DFT results

At the rev-vdW-DF2 level, MgLaGe2 (P4/mmm) shows a cell volume (4 atoms) of 91.07 Å³.
According to r2SCAN meta-GGA, trigonal CuFeTeS (P3m1, No. 156) has a cell volume (4 atoms) of 87.04 Å³.
According to DFT (PBEsol), orthorhombic Fe2CoNi (Cmcm, No. 63) has a cell volume (16 atoms) of 174.9 Å³.
According to SevenNet-l3i5 (machine-learned potential), trigonal Zr3IrCo2 (P-3m1, No. 164) (remark: not the ground state) has a cell volume (12 atoms) of 204.6 Å³.
At the DFT-LDA level, Nb (columbium) shows a cell volume (2 atoms) of 34.12 Å³ and a volume per atom of 17.06 Å³.
At the r2SCAN+U level, orthorhombic Ba2CeMnO5 (Imma, No. 74) shows a cell volume (36 atoms) of 621.7 Å³.
According to r2SCAN+rVV10, orthorhombic BaGa2Se2S2 (Cccm, No. 66) has a cell volume (Z = 4) of 758.5 Å³.
At the optB88-vdW level, trigonal MoSSe (P-3m1, No. 164) shows a cell volume (6 atoms) of 119.2 Å³ and a volume per atom of 19.87 Å³.
According to PET-OMat-S (machine-learned potential), trigonal Na3BiAs6Se12 (P-3, No. 147) has a cell volume (22 atoms) of 635.1 Å³.
According to r2SCAN meta-GGA, monoclinic Ag3C3N3Te2S (Cm, No. 8) has a cell volume (24 atoms) of 648.5 Å³.
According to r2SCAN meta-GGA, ilmenite sodium metaantimonate has a cell volume (hexagonal axes) of 388.8 Å³ and a number of formula units Z of 6.
At the LAK level, tetragonal Ba2SiO4 (dibarium silicate) (I4/mmm, No. 139) shows a cell volume of 201.0 Å³, a number of formula units Z of 2 and a volume per atom of 14.35 Å³.
At the r2SCAN+U+rVV10 level, trigonal AgFe2I6Cl2 (P-3, No. 147) shows a cell volume (11 atoms) of 413.9 Å³.
At the r2SCAN meta-GGA level, tetragonal LaNbRu (P4/nmm, No. 129) shows a cell volume (6 atoms) of 138.7 Å³.
According to HSEsol+SOC, hexagonal NaGeSb (P6_3mc, No. 186) has a cell volume of 163.5 Å³ and a number of atoms in the cell of 6.
According to DFT (PBEsol), Sr2IrCuN2 (Pmmm) has a cell volume (Z = 1) of 105.1 Å³ and a volume per atom of 17.52 Å³.
At the DFT (PBEsol) level, monoclinic MgAu2SiS2TeSe (Cc, No. 9) shows a cell volume of 764.5 Å³ and a number of atoms in the cell of 32.
According to MACE-MPA-0 (machine-learned potential), L12 TiPd3 has a cell volume of 60.50 Å³, a number of formula units Z of 1 and a volume per atom of 15.13 Å³.
According to DFT (PBE), cubic InHF (F-43m, No. 216) has a cell volume of 175.9 Å³ and a number of atoms in the cell of 12.
At the PET-OMAD-S (machine-learned potential) level, BaSrZr2O6 (Amm2) shows a cell volume of 287.4 Å³ and a number of formula units Z of 2.
According to DFT (PBEsol), Ba4Bi2O (I4/mmm) has a cell volume of 513.4 Å³ and a number of formula units Z of 2.
At the r2SCAN+D3(BJ) level, InS (F-43m) shows a cell volume (8 atoms) of 240.4 Å³ and a volume per atom of 30.05 Å³.
At the r2SCAN meta-GGA level, cubic Sc4Ru7Si6 (Im-3m, No. 229) shows a cell volume of 510.0 Å³ and a number of formula units Z of 2.
According to DFT (PBE), monoclinic InGaAs2 (Cm, No. 8) has a cell volume of 213.5 Å³ and a number of formula units Z of 2.